We ran rev-vdW-DF2 on SnGe$_3$SSe$_3$ (R3m) and found that its unit cell volume (hexagonal axes) is 562.0 Å³ and its number of formula units Z is 3.
When ZrVS$_4$ (P$\bar{3}$m1) is calculated with PBE+D3(BJ), the volume of the unit cell is 114.2 Å³ and the number of formula units Z is 1.
We ran DFT-PBEsol on MnZnF$_4$ (P$\bar{1}$) (remark: not the ground state) and found that its unit-cell volume (Z = 4) is 289.3 Å³.
When SrLaAlO$_4$ (I4mm) is calculated with r2SCAN+U, the unit-cell volume is 177.4 Å³ and the number of atoms in the cell is 14.
When RbGaAs (C2/m) is calculated with r2SCAN+rVV10, the cell volume V (Z = 4) is 344.0 Å³ and the volume per atom is 28.67 Å³.
When perovskite SmRhO$_3$ is calculated with DFT-PBEsol, the conventional cell volume is 232.8 Å³ and the number of atoms in the cell is 20.
We ran DFT-r2SCAN on Y2RhGa (P21/m) and found that its unit cell volume is 180.1 Å³, its number of atoms in the cell is 8 and its volume per atom is 22.51 Å³.
We ran PBE+D3(BJ) on TiWS3Se (P3m1) and found that its unit cell volume is 110.7 Å³ and its number of formula units Z is 1.
When YMgSn (P63/mmc) is calculated with DFT-r2SCAN, the cell volume V is 300.4 Å³ and the number of formula units Z is 4.
When Mg$_8$Hg$_8$Si$_{16}$SbAs$_{31}$ (P1) is calculated with r2SCANh, the conventional cell volume (64 atoms) is 1517 Å³.
When half-Heusler TiNiGe (F$\bar{4}$3m) is calculated with AM05, the volume of the unit cell (12 atoms) is 174.1 Å³ and the volume per atom is 14.51 Å³.
When Hf$_4$WMn$_5$ (P4/mmm) is calculated with DFT-PBEsol, the volume of the unit cell is 147.0 Å³ and the number of atoms in the cell is 10.